First-principles data

We ran the bands' velocities (r2SCAN, with PBEsol's spin-orbit correction) on ordered Ta0.5Nb0.5N (space group P-6m2, hexagonal) (spin-orbit: if heavy) and found that its unscreened plasma frequency (r2SCAN, spin-orbit corrected where applicable) is 1.66 eV.
We ran the bands' velocities (r2SCAN, with PBEsol's spin-orbit correction) on Ni5Cu2Sb (space group I4/mmm, tetragonal) and found that its unscreened plasma frequency (r2SCAN, spin-orbit corrected where applicable) is 3.92 eV.